compound, space group, system, method, remark, result, observed
hexagonal Ru (10-11)/cubic SrO (100), -, -, r2SCAN+rVV10, -, shortest nearest-neighbor distance across the interface 2.07 angstrom; potential step due to the interface dipole 2.76 eV, -
NaFeF3, Pnma, -, r2SCAN+U, -, root mean square displacement (RMSD) of F along the crystallographic a axis at 298 K 0.122 angstrom; u_rms(F) along b at 298 K 0.135 angstrom; rms displacement of F along c at 298 K 0.125 angstrom, -
Cu2CdSnSe2S2, Fmm2, at 300 K, DFT (r2SCAN), -, κ_lat (a axis) 5.4 W/m·K; lattice contribution to the b-axis thermal conductivity 5.4 W/m·K; LTC along the c-axis 4.3 W/m·K, -
Nb2NiRuSn2, I-42d, nitrogen at the tin position (N_Sn), r2SCAN with HSE06 band edges, further charges may be stable, no. of unpaired e⁻ (charge +1) 0.00; no. of unpaired e⁻ (charge 0) 1, -
Zr9C2N4, P-3c1, -, DFT (r2SCAN), -, V_zz(C) 0.29 ×10²¹ V/m²; EFG asymmetry parameter η at the C site 0.00, -
ZrAgGa, P-6m2, on the lattice of ZrAgAl, DFT (r2SCAN), -, ρλ perpendicular to the c-axis 20.03 10⁻¹⁶ Ω m²; (ρλ)_c 9.752 10⁻¹⁶ Ω m², -
HfVB2, Amm2, -, DFT (r2SCAN), -, density of electronic states at ε_F 0.36 per eV per atom, -
Ca2Zr2BiSb, P4mm, -, r2SCAN+rVV10, -, wavelength of the reflectance dip 590 nm; reflectance R(λ_dip) 31 %, -
TbAl2Ge2, P-3m1, (10-13) surface, DFT (r2SCAN), -, work function 4.13 eV, -
GaCrSe3, Cmc2_1, at 300 K, r2SCAN+rVV10, -, κ_lat (a axis) 18 W/m·K; lattice contribution to the b-axis thermal conductivity 1.4 W/m·K; LTC along the c-axis 13 W/m·K, -
AgAu5Zn2, Immm, -, DFT (r2SCAN), -, mean interband ε″ (800–2500 nm) 30, -
Cs2LiVO4, Cmc2_1, -, DFT (r2SCAN), -, root mean square displacement (RMSD) of V along the crystallographic a axis at 298 K 0.094 angstrom; u_rms(V) along b at 298 K 0.122 angstrom; rms displacement of V along c at 298 K 0.109 angstrom; root mean square displacement (RMSD) of O along the crystallographic a axis at 298 K 0.130 angstrom; u_rms(O) along b at 298 K 0.158 angstrom; rms displacement of O along c at 298 K 0.137 angstrom, -
α-SnO, P4/nmm, interstitial H, hybrid DFT (HSE06), -, (+1/0) CTL above the VBM 0.30 eV; (+1/0) CTL below the CBM 0.01 eV, -
orthorhombic perovskite CdTiO3, Pnma, -, DFT (r2SCAN), -, formation energy per atom -2.52 eV/atom, CdTiO3 (phase not stated): formation enthalpy = -1231.8 kJ/mol (298 K)
K2LiInAs2, Cmce, at 300 K, r2SCAN+rVV10, -, median group velocity v_g of the heat carriers in the most thermally resistive direction 1.5 km s⁻¹; median lifetime of heat-carrying phonons along the direction of lowest thermal conductivity 18 ps, -
FeTaTe3, P2_1/m, -, r2SCAN+rVV10, -, phonon free energy F_ph(50 K) 24 meV atom⁻¹; phonon free energy F_ph(100 K) 18 meV atom⁻¹; phonon free energy F_ph(200 K) -6 meV atom⁻¹; phonon free energy F_ph(298 K) -42 meV atom⁻¹; phonon free energy F_ph(600 K) -196 meV atom⁻¹; phonon free energy F_ph(1000 K) -459 meV atom⁻¹, -